DFT results

We ran optB88-vdW on 1T-vanadium(II) chloride and found that its ΔE_f is -1.45 eV/atom. As measured, it has a formation enthalpy of -452 kJ/mol, or -1.56 eV/atom (298 K).
When Mn2RhS6 (C2/m) is calculated with r2SCAN+rVV10, the Mn–S nearest-neighbor distance is 2.31 Å and the Rh–S nearest-neighbor distance is 2.36 Å.
We ran r2SCAN with HSE06 band edges on Er on Pd's site in Ta2Pd3Se8 (Pbam) (site 4g at 0.14 0.28 0, in the growth that favours it most) and found that its energy of defect formation with the Fermi level at the gap centre is 1.64 eV.
When VMnP (Pnma) is calculated with DFT (r2SCAN), the electronic density of states at the Fermi level N(E_F) is 0.60 per eV per atom.
We ran hybrid DFT (HSE06) on Al₄NP₂As (P3m1) and found that its computed direct gap E_g,dir is 0.593 eV.
We ran hybrid DFT (HSE06) on Ag₂HgSnS₂Te₂ (C2) and found that its m_e* is 0.08 m0.
We ran r2SCAN+SOC on holes in rock-salt MgSe (Fm-3m) and found that its maximum power factor divided by relaxation time at 300 K is 11 ×10¹⁰ W/(m K² s), its maximum power factor divided by relaxation time at 600 K is 38 ×10¹⁰ W/(m K² s) and its maximum power factor divided by relaxation time at 900 K is 72 ×10¹⁰ W/(m K² s).
We ran BEEF-vdW on a neutral Zrᵢ center in ZrBi (P2₁3) (32-site supercell) and found that its DOS near E_F (about ±0.4 eV) is 0.609 states/eV per atom.